- ε-SnAg3 (space group Pmmn, #59), Mn in dilute solid solution: r2SCAN meta-GGA (remark: it replaces Ag; with a chemical potential of 0.0 eV for the replaced atom) solution enthalpy referenced to the pure solute element 0.08 eV